DFT results

tetragonal Au2 Ru1 Zr1 [P4/mmm, tetragonal]
functional: r2SCAN
optical dielectric constant (real part, 633 nm): 17
imaginary part of the dielectric function at 633 nm: 51

tetragonal Al8 Fe4 Sm1 [I4/mmm, tetragonal]
functional: r2SCAN
optical dielectric constant (real part, 633 nm): 0.04
imaginary part of the dielectric function at 633 nm: 18

rhombohedral Cu2 In7 La3 [R-3m, rhombohedral]
functional: r2SCAN
optical dielectric constant (real part, 633 nm): -4.2
imaginary part of the dielectric function at 633 nm: 28

Yb4Mg4Fe3H22 [P-43m]
functional: r2SCAN
optical dielectric constant (real part, 633 nm): 5.0
imaginary part of the dielectric function at 633 nm: 2.0

tetragonal Tl1 Zr1 [P4/mmm, tetragonal]
functional: r2SCAN
optical dielectric constant (real part, 633 nm): 5.6
imaginary part of the dielectric function at 633 nm: 19

cubic Bi12 In1 Rh4 [Im-3, cubic]
functional: r2SCAN+rVV10
optical dielectric constant (real part, 633 nm): -0.90
imaginary part of the dielectric function at 633 nm: 34

LaAl4 [Imma]
functional: r2SCAN
optical dielectric constant (real part, 633 nm): -10
imaginary part of the dielectric function at 633 nm: 35

orthorhombic Ga1 La1 Ru1 [Pnma, orthorhombic]
functional: r2SCAN
optical dielectric constant (real part, 633 nm): 3.9
imaginary part of the dielectric function at 633 nm: 20

LuRu3B2 [P6/mmm]
functional: r2SCAN
optical dielectric constant (real part, 633 nm): -2.7
imaginary part of the dielectric function at 633 nm: 16

monoclinic Ag1 Sn1 Te3 [C2/m, monoclinic]
functional: r2SCAN+rVV10
optical dielectric constant (real part, 633 nm): 2.6
imaginary part of the dielectric function at 633 nm: 15

tetragonal Mg1 Ni4 Sc5 [P4/mmm, tetragonal]
functional: r2SCAN
optical dielectric constant (real part, 633 nm): -0.71
imaginary part of the dielectric function at 633 nm: 9.7

tetragonal Al2 Ni1 Rh1 [P4/mmm, tetragonal]
functional: r2SCAN
optical dielectric constant (real part, 633 nm): -2.1
imaginary part of the dielectric function at 633 nm: 11